formula & space group & system & method & remark & result \\
\hline
Ru4Ni5Pt & Amm2 & with the lattice vectors of Co4Ni5Pt & DFT-r2SCAN & - & density of electronic states g(E) within roughly 0.2 eV on either side of the Fermi level 1.150 states/eV per atom \\
Ti2W & I4/mmm & ε_biax = +1.5% in the (001) plane & DFT-HSE06 & - & density of electronic states g(E) within roughly 0.2 eV on either side of the Fermi level 1.149 states/eV per atom; Fermi-surface average of vF 3.097 10⁵ m/s; energy difference ΔE with respect to the unstrained lattice 3.161 meV/atom; average in-plane stress (tensile positive) 2.071 GPa \\
Hf4C3O & R-3m & with the lattice vectors of Ti4C3O & DFT-HSE06 & - & density of electronic states g(E) within roughly 0.2 eV on either side of the Fermi level 0.179 states/eV per atom \\
BaAlBr6 & Fm-3m & at 6 GPa & DFT (LDA) & - & density of electronic states g(E) within roughly 0.2 eV on either side of the Fermi level 0.873 states/eV per atom \\
Ti2TaMo3 & - & (110) surface slab, roughly 9 Å in thickness, outermost Ti sites occupied by Nb & DFT-HSE06 & - & density of electronic states g(E) within roughly 0.2 eV on either side of the Fermi level 0.583 states/eV per atom \\
CrB-type NiB & - & - & DFT-r2SCAN & - & density of electronic states g(E) within roughly 0.2 eV on either side of the Fermi level 0.269 states/eV per atom; Fermi-surface average of vF 4.813 10⁵ m/s \\
TaW3Ni2 & Fmm2 & - & DFT-HSE06 & - & density of electronic states g(E) within roughly 0.2 eV on either side of the Fermi level 0.553 states/eV per atom \\
VPdSi & P6_3mc & with the lattice vectors of VCoSi & TM & - & density of electronic states g(E) within roughly 0.2 eV on either side of the Fermi level 0.985 states/eV per atom \\
VSnS2Se2 & P-3m1 & - & LDA (VWN) & - & density of electronic states g(E) within roughly 0.2 eV on either side of the Fermi level 0.337 states/eV per atom; degree of spin polarisation around EF 66.78 %; maximum local spin moment 1.096 μB \\
PdAu3Sn6 & P3m1 & ε_biax = -2.4% in the (0001) plane & DFT (LDA) & doubtful: the average over energy may be far from the value at the Fermi level itself, and can even change the other way & density of electronic states g(E) within roughly 0.2 eV on either side of the Fermi level 0.423 states/eV per atom \\
MgCd2Hg2S5 & C2/m & - & DFT-PBEsol & - & density of electronic states g(E) within roughly 0.2 eV on either side of the Fermi level 0.243 states/eV per atom \\
Sc3RhGa3Si2(10-10) surface & P-62m & 5.7 Å slab & DFT-HSE06 & - & density of electronic states g(E) within roughly 0.2 eV on either side of the Fermi level 0.429 states/eV per atom \\
RhPtAl2 & Pmmm & - & DFT-HSE06 & - & density of electronic states g(E) within roughly 0.2 eV on either side of the Fermi level 0.236 states/eV per atom; Fermi-surface average of vF 8.457 10⁵ m/s \\
ZrNb3C4 & Pmmm & - & OFR2 & - & density of electronic states g(E) within roughly 0.2 eV on either side of the Fermi level 0.362 states/eV per atom \\
UFe4Si4 & I4/m & - & PBEsol+SOC & not the ground state; doubtful & density of electronic states g(E) within roughly 0.2 eV on either side of the Fermi level 1.277 states/eV per atom; maximum local spin moment 0.920 μB; largest single-atom μ_orb (magnitude) 0.672 μB \\
BaMg3La2 & P4/mmm & - & OFR2 & - & density of electronic states g(E) within roughly 0.2 eV on either side of the Fermi level 0.964 states/eV per atom \\
Nb3MoSi2Ge2 & Pmm2 & - & DFT-PBEsol & - & density of electronic states g(E) within roughly 0.2 eV on either side of the Fermi level 0.500 states/eV per atom \\
WAgGa & P4/nmm & - & r2SCAN+SOC & - & density of electronic states g(E) within roughly 0.2 eV on either side of the Fermi level 0.292 states/eV per atom \\
YNiAl3(001) surface & Pnma & 21.1 Å slab & HSEsol & - & density of electronic states g(E) within roughly 0.2 eV on either side of the Fermi level 0.334 states/eV per atom \\
LaNi4Zn & Cmmm & - & SCAN+rVV10 & - & density of electronic states g(E) within roughly 0.2 eV on either side of the Fermi level 0.622 states/eV per atom \\
BaAs & P6_3/mmc & - & PBEsol+D3 & - & density of electronic states g(E) within roughly 0.2 eV on either side of the Fermi level 0.737 states/eV per atom; Fermi-surface average of vF 3.147 10⁵ m/s \\
Hf6RuRh & I4/mmm & - & r2SCAN+SOC & - & density of electronic states g(E) within roughly 0.2 eV on either side of the Fermi level 0.962 states/eV per atom \\
TaNiSi(10-10) surface & P-62m & 21.2 Å slab & BEEF-vdW & - & density of electronic states g(E) within roughly 0.2 eV on either side of the Fermi level 0.766 states/eV per atom \\
Sn2ScSbS5 & R3m & - & DFT (LDA) & - & density of electronic states g(E) within roughly 0.2 eV on either side of the Fermi level 0.221 states/eV per atom \\
NbW4Mo & C2/m & - & WC & - & density of electronic states g(E) within roughly 0.2 eV on either side of the Fermi level 0.409 states/eV per atom \\
Zr4NbCN4 & R3m & - & DFT-r2SCAN & doubtful: the k-mesh, or the interpolation on it, may be too coarse & density of electronic states g(E) within roughly 0.2 eV on either side of the Fermi level 0.317 states/eV per atom \\
SnReS4 & P3m1 & - & DFT-HSE06 & - & density of electronic states g(E) within roughly 0.2 eV on either side of the Fermi level 0.179 states/eV per atom \\
VSn2S4Se2 & C2/m & - & DFT-HSE06 & - & density of electronic states g(E) within roughly 0.2 eV on either side of the Fermi level 0.242 states/eV per atom; degree of spin polarisation around EF 63.73 %; maximum local spin moment 1.722 μB \\
Y2Cu6B & Fm-3m & - & vdW-DF2 & - & density of electronic states g(E) within roughly 0.2 eV on either side of the Fermi level 0.648 states/eV per atom \\
SrCaCu2As2 & P-3m1 & - & TM & - & density of electronic states g(E) within roughly 0.2 eV on either side of the Fermi level 0.116 states/eV per atom \\
La4NiAg2Ga & R-3m & with the lattice vectors of La4AuAg2Ga & DFT-r2SCAN & - & density of electronic states g(E) within roughly 0.2 eV on either side of the Fermi level 0.714 states/eV per atom \\
PtNi6Cu & P4/mmm & - & DFT-r2SCAN & - & density of electronic states g(E) within roughly 0.2 eV on either side of the Fermi level 0.948 states/eV per atom; degree of spin polarisation around EF -67.35 %; arithmetic mean of the Voigt and Reuss shear moduli 96.76 GPa; aggregate Young's modulus Y (VRH) 252.2 GPa; elastic tensor component C11 301.1 GPa; elastic tensor component C12 169.9 GPa \\